{"formula": "Y2Cu2Zn15", "sg": "R-3m", "xc": "DFT (r2SCAN)", "product of resistivity and electron mean free path along the least favourable axis [×10⁻¹⁶ Ω m²]": 17.9}
{"formula": "Ti3NbGa", "sg": "P21/m", "xc": "DFT (r2SCAN)", "E_f [eV per atom]": -0.22}
{"formula": "lutetium tungsten oxide Lu6WO12", "sg": "R-3", "case": "neutral vacancy on the W sublattice (V_W), W-rich", "xc": "DFT (r2SCAN)", "formation enthalpy [eV]": 15.81}
{"formula": "intermetallic CaMgAgAu", "sg": "F-43m", "xc": "DFT (r2SCAN)", "ωp [eV]": 6.72, "root mean square (RMS) electron velocity on the Fermi surface [×10⁵ m/s]": 9.25, "ρ0λ product [×10⁻¹⁶ Ω m²]": 10.5}
{"formula": "SrN6", "sg": "Fddd", "experiment": "formation enthalpy 8.8 kJ/mol (298 K)", "xc": "rev-vdW-DF2", "E_f [eV per atom]": -0.26}
{"formula": "rubidium cerium cadmium selenide Rb2Ce2CdSe6", "sg": "C2/m", "xc": "r2SCAN+rVV10", "volume per atom [A^3/atom]": 32.9}
{"formula": "intermetallic CaMg5Bi4", "sg": "P-3m1", "case": "valence-band holes", "xc": "r2SCAN with spin–orbit coupling", "remark": "The undoped crystal's own electrons and holes change the coefficient by 10 μV/K or more up to 10¹⁹ per cm³ at 300 K, up to 10²⁰ at 600 K and up to 10²⁰ at 900 K, and the second set's often at heavier doping and lower temperature too. Those values, of which some even have their sign reversed, hang on the gap, and on giving electrons and holes the same relaxation time. r2SCAN usually makes a gap too narrow. HSE06 gives these bands no gap", "thermopower at 300 K for a doping level of 1e+18 cm⁻³ [μV/K]": -39, "thermopower at 300 K for a doping level of 1e+19 cm⁻³ [μV/K]": 70, "thermopower at 300 K for a doping level of 1e+20 cm⁻³ [μV/K]": 66}
{"formula": "nickel aluminum silicide Ni2Al2Si", "sg": "P-3m1", "xc": "DFT (r2SCAN)", "R(450 nm) [%]": 45, "R(550 nm) [%]": 46, "R(633 nm) [%]": 45, "R(650 nm) [%]": 45}
{"formula": "ScMnIr4", "sg": "F-43m", "xc": "PBEsol+DMFT", "remark": "not the ground state", "largest paramagnetic-state d-shell local moment at long times [Bohr magnetons]": 4.116, "largest instantaneous d-shell moment m_inst [Bohr magnetons]": 4.190}
{"formula": "Tl2MnPa2S6", "sg": "C2/m", "xc": "r2SCAN+rVV10", "VB effective density of states at 300 K [per cm³]": 2.7e+20, "splitting between the top valence band and the next same-spin band [eV]": 0.20, "magnitude of the VBM offset between spin channels [eV]": 1.56}
{"formula": "intermetallic SrPt2Al2", "sg": "I4/mmm", "xc": "DFT (r2SCAN)", "EFG Vzz (Sr) [×10²¹ V/m²]": 5.00, "asymmetry parameter of the electric field gradient at Sr": 0.00, "Sr NQCC (absolute value) [MHz]": 36.8, "Sr NQR frequency ν_NQR (highest line) [MHz]": 6.14, "EFG Vzz (Al) [×10²¹ V/m²]": -0.34, "asymmetry parameter of the electric field gradient at Al": 0.00}
{"formula": "intermetallic YPt2ZnAl", "sg": "I-4m2", "xc": "DFT (r2SCAN)", "electronic density of states at the Fermi level N(EF) [per eV per atom]": 0.43}